Simulation summary

formula, symmetry, method, remark, formation energy from the elements [eV per atom], measured
rhombohedral Ba2Pd2Ga, R-3m, r2SCAN+rVV10, -, -0.6, -
monoclinic CsRbAu2Br2F4, Cm, HSE, doubtful: it includes the strain energy of another functional's geometry, -1.5, -
hexagonal Lu2Zn17, P6_3/mmc, r²SCAN, -, -0.2, -
ScZr2SnC, P4/mmm, r²SCAN, -, -0.7, -
tetragonal ThAu2InAl, P4/nmm, r²SCAN, -, -0.7, -
Rb2WBr6, C2/m, r2SCAN+U+rVV10, -, -1.3, "Rb2WBr6 (Fm-3m): formation enthalpy = -1106 kJ/mol (single crystal, 298 K)"
chalcopyrite BeSnP2, -, r2SCAN+rVV10, -, -0.3, -
rhombohedral LiSr2Ni16, R3m, r²SCAN, -, 0.0, -
monoclinic NaSmP2S6, P2_1/c, vdW-DF-cx, -, -1.0, -
orthorhombic Ag3BSe4, Pmn2_1, r²SCAN, -, -0.1, -
tetragonal NaAcCl4, I4_1/amd, r2SCAN+rVV10, -, -2.6, -
monoclinic C6H12N2O4Sn, C2/c, optB88-vdW, doubtful: it includes the strain energy of another functional's geometry, -0.5, -
BaPt4Si4, I4/m, BLYP, doubtful: it includes the strain energy of another functional's geometry, -0.7, -
PtPd, Pmmn, HSE, doubtful: it includes the strain energy of another functional's geometry, 0.0, -
hexagonal FrNiBr3, P6_3/mmc, r2SCAN+U+rVV10, -, -1.2, -
Al5AsTe4, Immm, GGA-PBEsol, -, -0.2, -